Within r2SCAN, BaSrPdF₆ in #41 is found to have a vibrational entropy (50 K) of 27.9 J/(mol K), a vibrational entropy (100 K) of 86.4 J/(mol K), a vibrational entropy (200 K) of 189.9 J/(mol K), a vibrational entropy (298 K) of 265.5 J/(mol K), a vibrational entropy (600 K) of 412.2 J/(mol K) and a vibrational entropy (1000 K) of 524.7 J/(mol K).

Within r2SCAN, LiRhH₃ in #221 is found to have an energy above hull of 0.0 meV/atom, a cohesive energy of 3.17 eV/atom, a states at Fermi level of 0.12 per eV per atom, an unenhanced Sommerfeld coefficient of 1.45 mJ/(mol K²) and a density of 4.77 g/cm³.

amorphous FeHfB (atomic ratio Fe:Hf:B = 65:19:16) was studied in r2SCAN (remark: a learned potential made the glass), where its vibrational entropy at 300 K equals 3.46 k_B per atom and its zero-point energy equals 43.2 meV/atom.

YMg₅Rh₂ in #71 was studied in r2SCAN, where its energy above hull equals 68 meV/atom, its cohesive energy equals 3.31 eV/atom, its states at Fermi level equals 0.44 per eV per atom, its unenhanced Sommerfeld coefficient equals 8.40 mJ/(mol K²) and its density equals 4.24 g/cm³.

WO2F in C2/c was studied in r2SCAN+U, where its isochoric heat capacity (50 K) equals 12.8 J/(mol K), its isochoric heat capacity (100 K) equals 35.2 J/(mol K), its isochoric heat capacity (200 K) equals 63.2 J/(mol K), its isochoric heat capacity (298 K) equals 77.2 J/(mol K), its isochoric heat capacity (600 K) equals 92.4 J/(mol K) and its isochoric heat capacity (1000 K) equals 96.8 J/(mol K).

Sc₄Mg₃Ag in #123 was studied in r2SCAN, where its energy above hull equals 5 meV/atom, its cohesive energy equals 3.11 eV/atom, its states at Fermi level equals 0.75 per eV per atom, its unenhanced Sommerfeld coefficient equals 14.08 mJ/(mol K²) and its density equals 3.35 g/cm³.

L12 Ni₃Ge was studied in r2SCAN, where its vibrational entropy (50 K) equals 6.0 J/(mol K), its vibrational entropy (100 K) equals 30.8 J/(mol K), its vibrational entropy (200 K) equals 80.4 J/(mol K), its vibrational entropy (298 K) equals 115.6 J/(mol K), its vibrational entropy (600 K) equals 182.8 J/(mol K) and its vibrational entropy (1000 K) equals 232.8 J/(mol K).

A slab model of the (100) surface of BaPdInSn₂ (approximately 10 Å thick, indexed in the ordered unit cell, with Cd on the outermost In sites) was studied in PBEsol+DMFT, where its electronic heat capacity coefficient γ equals 5.100 mJ/(mol K²).

Within r2SCAN, AgAlSe₂ (silver aluminum selenide) in #84 is found to have an entropy at 298.15 K of 159.28 J/(mol K).

Within r2SCAN, ScRh₂Bi in #225 is found to have an energy above hull of 115 meV/atom, a cohesive energy of 4.87 eV/atom, a states at Fermi level of 1.30 per eV per atom, an unenhanced Sommerfeld coefficient of 12.24 mJ/(mol K²), a density of 10.89 g/cm³ and a formation energy with spin-orbit coupling of -0.514 eV/atom.

Within r2SCAN, YbCuBi in #186 is found to have a vibrational entropy (50 K) of 28.2 J/(mol K), a vibrational entropy (100 K) of 66.6 J/(mol K), a vibrational entropy (200 K) of 114.0 J/(mol K), a vibrational entropy (298 K) of 143.1 J/(mol K), a vibrational entropy (600 K) of 195.0 J/(mol K) and a vibrational entropy (1000 K) of 233.1 J/(mol K).

Within r2SCAN+DMFT at 600 K with a fixed double counting, La₂Fe₃CoGe₄ in #21 (double counting: fixed, bands: r2scan, kelvin: 600) is found to have a magnetic ions' share of the states at the poorer edge of the gap by DMFT, taken as 0 if there is no gap or a wide band sets it of 0.00 % and an electronic heat capacity coefficient by DMFT of 35 mJ/(mol K²).